Simulation summary

compound & case & theory & E_strained − E_unstrained [meV atom⁻¹] & average of the two in-plane principal stresses (tension taken as positive) [GPa] \\
\hline
cubic diamond (C) & +1.6% biaxial strain in the (001) plane, other dimensions held & LCBOP (force field) & 10.28 & 17.42 \\